Simulation summary

Y₂O₂S (space group Immm)
functional: r2SCAN
hole mass (along b): 0.75 m_e
hole mass (along a): 3.7 m_e
hole mass (along c): 22 m_e